Simulation summary

Task: estimate the HSEsol result for cubic Co3NiMn4 (Im-3m).
Answer: total spin moment 19.76 μB per formula unit

Q: What does r²SCAN+rVV10 give for orthorhombic Zr2CuGe4 (Cmcm)?
A: The magnetic moment is 0.00 μB/formula unit.

Q: What does r²SCAN give for Mg4O3Cl2 (P-3m1)?
A: The net magnetic moment is 0.00 μB per formula unit.

Q: What does r²SCAN give for monoclinic U9N8 (C2/m) (remark: the magnetic order is undecided)?
A: The total magnetic moment per formula unit is 0.00 μB.

Q: What does LMBJ give for rhombohedral KIrF6 (R-3m) (remark: another spin order may be lower)?
A: The net magnetic moment is 2.0 μB per formula unit.

Task: estimate the r²SCAN result for hexagonal ScNi4Si (P-6m2).
Answer: net moment 0.00 μB/formula unit

Q: What does HSE06+D3 give for thiospinel FeCr2S4 (remark: D3 may have made this false)?
A: The total magnetic moment is 2.00 μB/formula unit.

Q: What does GGA-PBEsol give for orthorhombic W3Mn (Cmmm) (remark: another spin order may be lower)?
A: The net moment is 1.49 μB per formula unit.

Task: estimate the r²SCAN+U+rVV10 result for monoclinic Cu5O4Cl (P21/m).
Answer: magnetic moment 2.0 μB per formula unit

Q: What does r²SCAN give for orthorhombic MnCo2Cu4Pt (Fmm2) (remark: another spin order may be lower)?
A: The total spin moment is 7.98 μB per formula unit.

Task: estimate the rev-vdW-DF2 result for ScSe3 (Cmcm).
Answer: total spin moment per formula unit 0.00 μB

Q: What does r²SCAN give for Cs4BaI6 (R-3c)?
A: The magnetic moment is 0.00 μB/formula unit.

Task: estimate the HSEsol result for monoclinic CdZnS4 (P21/c).
Answer: total spin moment 0.00 μB per formula unit

Task: estimate the r²SCAN+U result for orthorhombic FeHfO3 (Pnma).
Answer: magnetic moment 0.00 μB per formula unit

Q: What does r²SCAN+U give for tetragonal CoTeO4 (I41md)?
A: The total magnetic moment is 0.00 μB/formula unit.

Q: What does r²SCAN give for monoclinic Ba(O2)3 (C2/c)?
A: The magnetic moment per formula unit is 4.00 μB.

Q: What does rVV10 give for VSnSe4 (P-1) (remark: another spin order may be lower)?
A: The net moment is 0.78 μB/formula unit.

Q: What does r²SCAN give for tetragonal BaY2PdO5 (P4/mbm)?
A: The net magnetic moment is 0.00 μB/formula unit.

Q: What does GGA-PBE give for orthorhombic CuMnS2 (Pna21)?
A: The total spin moment is 4.0 μB/formula unit.

Q: What does r²SCANh give for cubic perovskite PbTiO3?
A: The total magnetic moment is 0.00 μB/formula unit.

Q: What does r²SCAN give for V5Se4S4 (C2/m)?
A: The net magnetic moment per formula unit is 9.00 μB.

Task: estimate the r²SCAN result for Mo11Re2Ge2 (I4/mmm).
Answer: magnetic moment 0.00 μB/formula unit

Task: estimate the HSE result for rhombohedral LuCd2NbO6 (R3).
Answer: net moment per formula unit 0.00 μB

Task: estimate the r²SCAN result for tetragonal Hf4MoN2 (I4/mmm).
Answer: total spin moment per formula unit 0.00 μB

Q: What does rev-vdW-DF2 give for Sb2Te2Se (Cm)?
A: The net magnetic moment is 0.00 μB/formula unit.

Task: estimate the HSE result for cubic TiF2 (Fm-3m).
Answer: magnetic moment per formula unit 0.00 μB

Q: What does r²SCAN give for MnCoB2 (Pmc21)?
A: The magnetic moment is 2.31 μB/formula unit.

Q: What does HSE give for orthorhombic Cd3GaO4 (Pmn21)?
A: The total magnetic moment is 0.00 μB per formula unit.

Q: What does r²SCAN give for trigonal Au2Zr5N4 (P-3m1)?
A: The total spin moment per formula unit is 0.00 μB.

Q: What does r²SCAN+rVV10 give for orthorhombic NaC (Immm)?
A: The total magnetic moment per formula unit is 0.00 μB.

Q: What does r²SCAN give for orthorhombic Zr2TiN (C2221)?
A: The magnetic moment is 0.00 μB per formula unit.

Task: estimate the r²SCAN result for tetragonal LiCo2FeO4 (I-42m).
Answer: total spin moment 1.00 μB/formula unit